MgAgIn [P-6m2]
functional: r²SCAN
Vzz at the In nucleus: 12.3 ×10²¹ V/m²
electric field gradient asymmetry η at the indium nucleus: 0.00
abs(CQ) for In: 230 MHz
highest nuclear quadrupole resonance frequency of indium: 38.3 MHz

triclinic FeNi4Pt7 [P-1]
functional: r²SCAN
Vzz at the Fe nucleus: 1.94 ×10²¹ V/m²
electric field gradient asymmetry η at the iron nucleus: 0.60

tetragonal Ba4OP2 [I4/mmm]
functional: r2SCAN+rVV10
Vzz at the P nucleus: -3.22 ×10²¹ V/m²
electric field gradient asymmetry η at the phosphorus nucleus: 0.00
Vzz at the O nucleus: 5.30 ×10²¹ V/m²
electric field gradient asymmetry η at the oxygen nucleus: 0.00
abs(CQ) for O: 3.28 MHz
highest nuclear quadrupole resonance frequency of oxygen: 0.984 MHz

monoclinic AgAl2O6P [C2/c]
functional: r²SCAN
Vzz at the P nucleus: 0.082 ×10²¹ V/m²
electric field gradient asymmetry η at the phosphorus nucleus: 0.79

monoclinic CrMgO12P4 [C2/c]
functional: r2SCAN+U
Vzz at the Mg nucleus: 1.90 ×10²¹ V/m²
electric field gradient asymmetry η at the magnesium nucleus: 0.22
abs(CQ) for Mg: 9.16 MHz
highest nuclear quadrupole resonance frequency of magnesium: 2.72 MHz
Vzz at the Cr nucleus: -7.18 ×10²¹ V/m²
electric field gradient asymmetry η at the chromium nucleus: 0.24

Ba4CaIr3O12 [C2/m]
functional: r²SCAN
Vzz at the Ca nucleus: -0.30 ×10²¹ V/m²
electric field gradient asymmetry η at the calcium nucleus: 0.40
abs(CQ) for Ca: 0.299 MHz
highest nuclear quadrupole resonance frequency of calcium: 0.063 MHz

monoclinic CuF9Pd3 [Cc]
functional: r2SCAN+U
Vzz at the Cu nucleus: -19.7 ×10²¹ V/m²
electric field gradient asymmetry η at the copper nucleus: 0.27
abs(CQ) for Cu: 105 MHz
highest nuclear quadrupole resonance frequency of copper: 53.2 MHz

tetragonal AlGaNbZn [I-4m2]
functional: r²SCAN
Vzz at the Al nucleus: -1.13 ×10²¹ V/m²
electric field gradient asymmetry η at the aluminum nucleus: 0.00
abs(CQ) for Al: 4.02 MHz
highest nuclear quadrupole resonance frequency of aluminum: 1.20 MHz

triclinic AgS5Se [P-1]
functional: r2SCAN+rVV10
Vzz at the Se nucleus: 43.8 ×10²¹ V/m²
electric field gradient asymmetry η at the selenium nucleus: 0.95

rhombohedral C27H34N6RuSi3 [R3]
functional: r2SCAN+rVV10
Vzz at the Ru nucleus: 6.81 ×10²¹ V/m²
electric field gradient asymmetry η at the ruthenium nucleus: 0.00
abs(CQ) for Ru: 75.8 MHz
highest nuclear quadrupole resonance frequency of ruthenium: 22.7 MHz
Vzz at the Si nucleus: 7.13 ×10²¹ V/m²
electric field gradient asymmetry η at the silicon nucleus: 0.51

monoclinic Co2Mg5Y4 [P2/m]
functional: r²SCAN
Vzz at the Co nucleus: 3.44 ×10²¹ V/m²
electric field gradient asymmetry η at the cobalt nucleus: 0.34
abs(CQ) for Co: 34.9 MHz
highest nuclear quadrupole resonance frequency of cobalt: 7.39 MHz

orthorhombic Cl8O2Si3 [Pnma]
functional: r2SCAN+rVV10
Vzz at the O nucleus: 9.73 ×10²¹ V/m²
electric field gradient asymmetry η at the oxygen nucleus: 0.17
abs(CQ) for O: 6.02 MHz
highest nuclear quadrupole resonance frequency of oxygen: 1.80 MHz

BaCa2Au6 [Immm]
functional: r²SCAN
Vzz at the Ba nucleus: 5.31 ×10²¹ V/m²
electric field gradient asymmetry η at the barium nucleus: 0.94
abs(CQ) for Ba: 30.3 MHz
highest nuclear quadrupole resonance frequency of barium: 17.2 MHz
Vzz at the Ca nucleus: 0.73 ×10²¹ V/m²
electric field gradient asymmetry η at the calcium nucleus: 0.66

orthorhombic BaCuMnTe3 [Cmcm]
functional: r2SCAN+rVV10
Vzz at the Ba nucleus: -1.15 ×10²¹ V/m²
electric field gradient asymmetry η at the barium nucleus: 0.88
abs(CQ) for Ba: 6.54 MHz
highest nuclear quadrupole resonance frequency of barium: 3.67 MHz
Vzz at the Cu nucleus: -0.40 ×10²¹ V/m²
electric field gradient asymmetry η at the copper nucleus: 0.67

orthorhombic C10H10Br2CdN2S2 [Fdd2]
functional: r2SCAN+rVV10
Vzz at the S nucleus: 19.7 ×10²¹ V/m²
electric field gradient asymmetry η at the sulfur nucleus: 0.50
abs(CQ) for S: 33.0 MHz
highest nuclear quadrupole resonance frequency of sulfur: 17.2 MHz
Vzz at the Br nucleus: 20.3 ×10²¹ V/m²
electric field gradient asymmetry η at the bromine nucleus: 0.36

orthorhombic CoY3Zn2 [Pnma]
functional: r²SCAN
Vzz at the Co nucleus: -1.03 ×10²¹ V/m²
electric field gradient asymmetry η at the cobalt nucleus: 0.21
abs(CQ) for Co: 10.5 MHz
highest nuclear quadrupole resonance frequency of cobalt: 2.23 MHz

tetragonal AlCuGeS4 [I-4]
functional: r²SCAN
Vzz at the Cu nucleus: 2.11 ×10²¹ V/m²
electric field gradient asymmetry η at the copper nucleus: 0.00
abs(CQ) for Cu: 11.2 MHz
highest nuclear quadrupole resonance frequency of copper: 5.61 MHz
Vzz at the Al nucleus: -0.082 ×10²¹ V/m²
electric field gradient asymmetry η at the aluminum nucleus: 0.00

monoclinic F10Se2Sr [C2/c]
functional: r2SCAN+rVV10
Vzz at the Sr nucleus: 3.80 ×10²¹ V/m²
electric field gradient asymmetry η at the strontium nucleus: 0.95
abs(CQ) for Sr: 28.0 MHz
highest nuclear quadrupole resonance frequency of strontium: 4.31 MHz
Vzz at the Se nucleus: -20.8 ×10²¹ V/m²
electric field gradient asymmetry η at the selenium nucleus: 0.05

monoclinic ScTe2 [C2/m]
functional: r2SCAN+rVV10
Vzz at the Sc nucleus: -0.55 ×10²¹ V/m²
electric field gradient asymmetry η at the scandium nucleus: 0.27
abs(CQ) for Sc: 2.94 MHz
highest nuclear quadrupole resonance frequency of scandium: 0.626 MHz

orthorhombic AlNb12Zn3 [Pmmm]
functional: r²SCAN
Vzz at the Al nucleus: -0.09 ×10²¹ V/m²
electric field gradient asymmetry η at the aluminum nucleus: 0.30
abs(CQ) for Al: 0.308 MHz
highest nuclear quadrupole resonance frequency of aluminum: 0.091 MHz

orthorhombic Hf6MgRh5 [Immm]
functional: r²SCAN
Vzz at the Mg nucleus: -0.68 ×10²¹ V/m²
electric field gradient asymmetry η at the magnesium nucleus: 0.63
abs(CQ) for Mg: 3.29 MHz
highest nuclear quadrupole resonance frequency of magnesium: 0.924 MHz

monoclinic BiO3Ra [C2/m]
functional: r²SCAN
Vzz at the Ra nucleus: -4.36 ×10²¹ V/m²
electric field gradient asymmetry η at the radium nucleus: 0.68

triclinic CdC12N2H10Br2 [P-1]
functional: r2SCAN+rVV10
Vzz at the Br nucleus: -13.6 ×10²¹ V/m²
electric field gradient asymmetry η at the bromine nucleus: 0.16
abs(CQ) for Br: 102 MHz
highest nuclear quadrupole resonance frequency of bromine: 51.1 MHz

monoclinic GaLaNi [C2/m]
functional: r²SCAN
Vzz at the La nucleus: -4.48 ×10²¹ V/m²
electric field gradient asymmetry η at the lanthanum nucleus: 0.61
abs(CQ) for La: 22.3 MHz
highest nuclear quadrupole resonance frequency of lanthanum: 4.60 MHz
Vzz at the Ni nucleus: 9.28 ×10²¹ V/m²
electric field gradient asymmetry η at the nickel nucleus: 0.30

CaScSi3O8(OH) [P-1]
functional: r²SCAN
Vzz at the Ca nucleus: 3.81 ×10²¹ V/m²
electric field gradient asymmetry η at the calcium nucleus: 0.97
abs(CQ) for Ca: 3.75 MHz
highest nuclear quadrupole resonance frequency of calcium: 0.723 MHz
Vzz at the Sc nucleus: 1.78 ×10²¹ V/m²
electric field gradient asymmetry η at the scandium nucleus: 0.92

Ti2TaIn [P4/mmm]
functional: r²SCAN
Vzz at the Ti nucleus: 0.59 ×10²¹ V/m²
electric field gradient asymmetry η at the titanium nucleus: 0.00
abs(CQ) for Ti: 3.53 MHz
highest nuclear quadrupole resonance frequency of titanium: 0.756 MHz
Vzz at the Ta nucleus: 28.7 ×10²¹ V/m²
electric field gradient asymmetry η at the tantalum nucleus: 0.00

orthorhombic AlAu8Ge2 [Immm]
functional: r²SCAN
Vzz at the Al nucleus: -0.86 ×10²¹ V/m²
electric field gradient asymmetry η at the aluminum nucleus: 0.85
abs(CQ) for Al: 3.04 MHz
highest nuclear quadrupole resonance frequency of aluminum: 0.824 MHz
Vzz at the Ge nucleus: -5.19 ×10²¹ V/m²
electric field gradient asymmetry η at the germanium nucleus: 0.89

Cu2ZnSiSe4 [I-42m]
functional: r²SCAN
Vzz at the Cu nucleus: -1.57 ×10²¹ V/m²
electric field gradient asymmetry η at the copper nucleus: 0.00
abs(CQ) for Cu: 8.34 MHz
highest nuclear quadrupole resonance frequency of copper: 4.17 MHz
Vzz at the Zn nucleus: 2.58 ×10²¹ V/m²
electric field gradient asymmetry η at the zinc nucleus: 0.00

tetragonal Ga3Pt12W [P4/mmm]
functional: r²SCAN
Vzz at the W nucleus: 4.13 ×10²¹ V/m²
electric field gradient asymmetry η at the tungsten nucleus: 0.00

tetragonal AtGdO [P4/nmm]
functional: r2SCAN+rVV10
Vzz at the Gd nucleus: 16.3 ×10²¹ V/m²
electric field gradient asymmetry η at the gadolinium nucleus: 0.00
abs(CQ) for Gd: 502 MHz
highest nuclear quadrupole resonance frequency of gadolinium: 251 MHz
Vzz at the O nucleus: 0.33 ×10²¹ V/m²
electric field gradient asymmetry η at the oxygen nucleus: 0.00

tetragonal AgMg2Y3 [P4/mmm]
functional: r²SCAN
Vzz at the Mg nucleus: 0.20 ×10²¹ V/m²
electric field gradient asymmetry η at the magnesium nucleus: 0.00
abs(CQ) for Mg: 0.951 MHz
highest nuclear quadrupole resonance frequency of magnesium: 0.285 MHz
Vzz at the Ag nucleus: -3.35 ×10²¹ V/m²
electric field gradient asymmetry η at the silver nucleus: 0.00

monoclinic Cl8GeY2 [C2/m]
functional: r2SCAN+rVV10
Vzz at the Y nucleus: -4.67 ×10²¹ V/m²
electric field gradient asymmetry η at the yttrium nucleus: 0.43
Vzz at the Ge nucleus: 3.92 ×10²¹ V/m²
electric field gradient asymmetry η at the germanium nucleus: 0.22
abs(CQ) for Ge: 18.6 MHz
highest nuclear quadrupole resonance frequency of germanium: 3.09 MHz